Computed values

Formula, Symmetry, Method, Frequency of the lowest Γ-point optical mode (negative values denote imaginary frequencies) [1/cm]
HfV6Mn2, C2/m, PET-OMat-S (machine-learned potential), 79.63
Na4PdPtH4, Cmmm, PBEsol, 32.51